First-principles data

compound	symmetry	system	theory	result
iridium bismuth oxide (IrBi₃O₇)	Cmcm	point defect Cl_{O} (site 2 of 4), 1 in every 28 substituted	BEEF-vdW	density of states within about 0.4 eV of the Fermi level 0.368 states/eV per atom
B2 ruthenium aluminide	Pm-3m	point defect Gd_{Ru}, 25% Gd substitution	DFT (r2SCAN)	density of states within about 0.4 eV of the Fermi level 0.490 states/eV per atom; spin polarisation near the Fermi level 2.49 %; net spin moment of the cell 7.517 μB; largest spin moment on one atom 6.905 μB
palladium copper arsenide (Pd₆CuAs)	C2/m	point defect Au_{Cu}, 1 in every 4 substituted	DFT (PBEsol)	density of states within about 0.4 eV of the Fermi level 0.795 states/eV per atom
B₆PN₃Sb₂	P3m1	-	GAM	density of states within about 0.4 eV of the Fermi level 0.194 states/eV per atom
HfTi2Se6	P-31m	P-31m order with 33% unlike pairs	r2SCAN+D3(BJ)	density of states within about 0.4 eV of the Fermi level 0.237 states/eV per atom; energy relative to the P-31m order with 67% unlike pairs 1.665 meV/atom
Mo₃TiS₇Te	P3m1	neutral point defect Mo_{S} (site 6 of 7), cell size N_atoms = 36	hybrid DFT (HSE06)	density of states within about 0.4 eV of the Fermi level 0.188 states/eV per atom; spin polarisation near the Fermi level 47.28 %; net spin moment of the cell 3.97 μB; largest spin moment on one atom 2.145 μB
intermetallic Hf₄NiPd₇Zn₄	P-43m	-	r2SCAN+rVV10	density of states within about 0.4 eV of the Fermi level 0.525 states/eV per atom
scandium tin carbide (Sc₃SnC₂)	P6₃/mmc	-	hybrid DFT (HSE06)	density of states within about 0.4 eV of the Fermi level 0.473 states/eV per atom; elastic constant C11 121.5 GPa; elastic constant C12 176.3 GPa; elastic constant C13 32.82 GPa; elastic constant C33 192.2 GPa; elastic constant C44 48.27 GPa
intermetallic Ru₂CoNiAl₄	P4/mmm	point defect Mn_{Ru} (site 1 of 2), 1 in every 8 substituted	MS-PBEl	density of states within about 0.4 eV of the Fermi level 0.278 states/eV per atom; spin polarisation near the Fermi level -12.77 %; net spin moment of the cell 2.176 μB; largest spin moment on one atom 2.347 μB
strontium palladium oxide (SrPd₄O₈)	R-3m	-	hybrid DFT (HSE06)	density of states within about 0.4 eV of the Fermi level 0.576 states/eV per atom
Mg2FeO4	Cmmm	spins parallel	DFT (PBEsol)	density of states within about 0.4 eV of the Fermi level 0.455 states/eV per atom; spin polarisation near the Fermi level -99.92 %; largest spin moment on one atom 1.753 μB
PdNi2Ag3In9	P3m1	neutral In vacancy (next to 3 Ag, 6 In, 1 Ni and 1 Pd), 45-atom cell	r2SCAN+rVV10	density of states within about 0.4 eV of the Fermi level 0.304 states/eV per atom
Ba2AgIn7	P-4m2	-	DFT (PBEsol)	density of states within about 0.4 eV of the Fermi level 0.376 states/eV per atom
intermetallic Mo₅Ni₆Al	Immm	-	BLYP	density of states within about 0.4 eV of the Fermi level 0.938 states/eV per atom
iron gallium silicide (Fe₃Ga₂Si₄)	Cmcm	in the Fe₃Al₂Si₄ lattice	DFT (PBEsol)	density of states within about 0.4 eV of the Fermi level 0.324 states/eV per atom
iron ruthenium aluminum phosphide (FeRuAlP)	Pmm2	1/1 superlattice	DFT (PBEsol)	density of states within about 0.4 eV of the Fermi level 0.696 states/eV per atom; spin polarisation near the Fermi level -18.76 %; largest spin moment on one atom 1.267 μB
intermetallic VWRhPt	Pmmm	point defect Ni_{Pt}, 1 in every 8 substituted	DFT (PBEsol)	density of states within about 0.4 eV of the Fermi level 0.659 states/eV per atom
intermetallic VZnHgGa	I4/mmm	-	DFT (r2SCAN)	density of states within about 0.4 eV of the Fermi level 0.436 states/eV per atom; energy relative to the Pmmm order 2.965 meV/atom
PtPS	P2₁3	point defect Br_{S}, 1 in every 16 substituted	HISS	density of states within about 0.4 eV of the Fermi level 0.344 states/eV per atom
intermetallic NbFeNi	Pma2	-	HISS	density of states within about 0.4 eV of the Fermi level 0.567 states/eV per atom; spin polarisation near the Fermi level 11.73 %; largest spin moment on one atom 3.321 μB
hafnium zirconium vanadium sulfide (HfZrVS₆)	Cm	ferromagnetically ordered	BEEF-vdW	density of states within about 0.4 eV of the Fermi level 0.405 states/eV per atom; spin polarisation near the Fermi level 84.66 %; largest spin moment on one atom 1.118 μB
tantalum rhenium silicide (TaReSi)	P31m	neutral point defect Re_{Si} (6-fold site), cell size N_atoms = 27	DFT (PBEsol)	density of states within about 0.4 eV of the Fermi level 0.534 states/eV per atom
intermetallic NbCo₄Ni	F-43m	-	DFT (r2SCAN)	density of states within about 0.4 eV of the Fermi level 1.069 states/eV per atom; spin polarisation near the Fermi level -58.85 %; largest spin moment on one atom 1.768 μB
intermetallic Ta₂VCo₃	R-3m	-	r2SCAN+SOC	density of states within about 0.4 eV of the Fermi level 1.005 states/eV per atom